DFT results

Q: What does SCAN+rVV10 give for ZnCdS2 [R3m]?
A: The unit cell volume (hexagonal axes) is 528.0 Å³ and the number of formula units Z is 6.

Task: estimate the r²SCAN result for TiZrBa2O6 [Fm-3m].
Answer: unit cell volume 550.5 Å³ and number of atoms in the cell 40